formula; space group; system; theory; remark; HSE06-calculated migration energy E_m for 3D diffusion of H_i [eV]
NbIO6; R-3; ion: H, by: interstitial, directions: 3; HSE06 (on a learned potential's structures, which DFT didn't relax again where its forces were small, with any size correction from that potential's own relaxations, and in HSE06's lattice); here with no correction for the supercell's size; 1.61